r2SCAN+rVV10 with HSE06 band edges gives a P2_13 PtAl(110) contact to F-43m ZnTe(110) (remark: this method failed a lab check: a barrier's change between two metals on one substrate) an n-SBH of 1.18 eV and a p-SBH of 0.85 eV. r2SCAN+U and HSE06 gives In2MnF6 (P-1) a clamped-ion dielectric permittivity ε(∞) of 3.01, an ionic dielectric constant of 10.1, a refractive index of 1.73, an optical birefringence of 0.199, a below-bandgap Fresnel reflectance of 0.072 and an electronic part of the polarisability (α_el) of 11.9 Å³ per formula unit.